Simulation summary

* cubic trisodium antimonide [Fm$\bar{3}$m, No. 225], negative charge carriers (e⁻): r2SCAN+SOC (remark: The undoped crystal's own electrons and holes change the coefficient by 10 μV/K or more up to 10¹⁸ per cm³ at 900 K, and the second set's often at heavier doping and lower temperature too. Those values hang on the gap, and on giving electrons and holes the same relaxation time. r2SCAN usually makes a gap too narrow. HSE06 gives these bands a gap of 0.96 eV) Seebeck coefficient at 300 K and a carrier concentration of 1e+18 cm⁻³ -429 μV K⁻¹, Seebeck coefficient at 300 K and a carrier concentration of 1e+19 cm⁻³ -240 μV K⁻¹, Seebeck coefficient at 300 K and a carrier concentration of 1e+20 cm⁻³ -87 μV K⁻¹, Seebeck coefficient at 300 K and a carrier concentration of 1e+21 cm⁻³ -24 μV K⁻¹
* PtBe$_5$ [F$\bar{4}$3m, No. 216], p-type carriers: r2SCAN+SOC (remark: The undoped crystal's own electrons and holes change the coefficient by 10 μV/K or more up to 10¹⁹ per cm³ at 300 K, up to 10²⁰ at 600 K and up to 10²⁰ at 900 K, and the second set's often at heavier doping and lower temperature too. Those values hang on the gap, and on giving electrons and holes the same relaxation time. HSE06 gives these bands a gap of 0.31 eV) Seebeck coefficient at 300 K and a carrier concentration of 1e+18 cm⁻³ 101 μV K⁻¹, Seebeck coefficient at 300 K and a carrier concentration of 1e+19 cm⁻³ 216 μV K⁻¹, Seebeck coefficient at 300 K and a carrier concentration of 1e+20 cm⁻³ 129 μV K⁻¹, Seebeck coefficient at 300 K and a carrier concentration of 1e+21 cm⁻³ 36 μV K⁻¹
* 15R-SiC [R3m], holes: HSE06+SOC Seebeck coefficient at 300 K and a carrier concentration of 1e+18 cm⁻³ 603 μV K⁻¹, Seebeck coefficient at 300 K and a carrier concentration of 1e+19 cm⁻³ 405 μV K⁻¹, Seebeck coefficient at 300 K and a carrier concentration of 1e+20 cm⁻³ 214 μV K⁻¹, Seebeck coefficient at 300 K and a carrier concentration of 1e+21 cm⁻³ 62 μV K⁻¹
* low-cristobalite AlPO4 [C2221], electrons: HSE06+SOC Seebeck coefficient at 300 K and a carrier concentration of 1e+18 cm⁻³ -415 μV K⁻¹, Seebeck coefficient at 300 K and a carrier concentration of 1e+19 cm⁻³ -224 μV K⁻¹, Seebeck coefficient at 300 K and a carrier concentration of 1e+20 cm⁻³ -74 μV K⁻¹